Calculated properties

When PdTa2S5 (Cmcm, no. 63) is calculated with r²SCAN+rVV10, the ⟨q_Bader⟩(Pd) is -0.05 e, the ⟨q_Bader⟩(Ta) is 2.09 e and the ⟨q_Bader⟩(S) is -0.83 e.
We ran DFT (r2SCAN) on Zn4Ta3 (I4/mmm, no. 139) and found that its ⟨q_Bader⟩(Ta) is 0.38 e and its ⟨q_Bader⟩(Zn) is -0.28 e.
We ran DFT (r2SCAN) on Cu3MgSr2As4 (P-4m2, no. 115) and found that its ⟨q_Bader⟩(Sr) is 1.42 e, its ⟨q_Bader⟩(Mg) is 1.60 e, its ⟨q_Bader⟩(Cu) is 0.02 e and its ⟨q_Bader⟩(As) is -1.13 e.
We ran DFT (r2SCAN) on ScBeKS3 (Cmcm, no. 63) and found that its ⟨q_Bader⟩(K) is 0.84 e, its ⟨q_Bader⟩(Be) is 1.67 e, its ⟨q_Bader⟩(Sc) is 1.88 e and its ⟨q_Bader⟩(S) is -1.46 e.
We ran DFT (r2SCAN) on Zn4La3Ca (P4/mmm, no. 123) and found that its ⟨q_Bader⟩(Ca) is 1.30 e, its ⟨q_Bader⟩(La) is 1.13 e and its ⟨q_Bader⟩(Zn) is -1.17 e.
When TlRu2O8 (C2/m) is calculated with DFT (r2SCAN), the ⟨q_Bader⟩(Tl) is 0.96 e, the ⟨q_Bader⟩(Ru) is 2.33 e and the ⟨q_Bader⟩(O) is -0.70 e.
When Sr4OCl6 (P63mc, no. 186) is calculated with r²SCAN+rVV10, the ⟨q_Bader⟩(Sr) is 1.62 e, the ⟨q_Bader⟩(O) is -1.48 e and the ⟨q_Bader⟩(Cl) is -0.83 e.
When CuPd2Ni (P4/mmm, no. 123) is calculated with DFT (r2SCAN), the ⟨q_Bader⟩(Ni) is 0.28 e, the ⟨q_Bader⟩(Pd) is -0.27 e and the ⟨q_Bader⟩(Cu) is 0.25 e.